Calculated properties

r2SCAN+D4 run on TeS2 (tellurium disulfide) (space group P2/c) finished: net magnetization = 0.00 Bohr magnetons per atom
r2SCAN run on Sc2Pd3Si (space group P63/mmc) finished: orbital-resolved DOS at E_F for Sc 3d (eV⁻¹ per Sc atom) = 0.67, orbital-resolved DOS at E_F for Pd 4d (eV⁻¹ per Pd atom) = 0.21, orbital-resolved DOS at E_F for Si 3p (eV⁻¹ per Si atom) = 0.39
r2SCAN run on Rb2PaO4 (space group I4/mmm) finished: DOS at the Fermi level = 0.23 per eV per atom
r2SCAN run on Sr3Mg3Ga2 (space group Pnma) finished: Ga 4s orbital occupancy per atom = 1.7, occupied Ga 4s band center relative to the Fermi level = -5.87 eV, Ga 4p orbital occupancy per atom = 3.7, occupied Ga 4p band center relative to the Fermi level = -1.44 eV
r2SCAN+rVV10 run on P-3m1 Sm2O2S(0001) on P21/c La2SiO5(100) finished: work of separation per unit area = 1.06 J/m2, shortest interatomic distance across the interface = 2.36 angstrom, interface dipole potential step ΔV = 1.21 eV
r2SCAN+U run on K4PbNp3O12 (space group Im-3m) finished: max. atomic-sphere spin moment m_s = 0.97 Bohr magnetons
r2SCAN+rVV10 run on Ra5SrSe6 (space group C2/m) finished: shortest Sr–Se bond length = 3.24 angstrom, shortest Ra–Se bond length = 3.35 angstrom
HSE06 + spin-orbit coupling run on BaAu2SnS4 (space group I222) finished: intrinsic carrier density at 900 K = 4.3e+15 per cm³